DFT results

Compound  Symmetry  Functional  Heat of formation [eV per atom]
In2Ga2N3As  Cm, monoclinic  PET-OMat-S (machine-learned potential)  0.0
Sr2CdAs2  Cmc21, orthorhombic  HSE06+D3  -1.1
Hf2CoAl8  P4/mmm, tetragonal  DFT (r2SCAN)  -0.4
NaCdPO4  I-4  WC  -2.0